Computed values

| crystal | space group | theory | formation energy relative to the convex hull [meV per atom] | density [g cm⁻³] |
|---|---|---|---|---|
| Mg5 O6 V1 | C2/m, #12 | r2SCAN+U | 10 | 3.93 |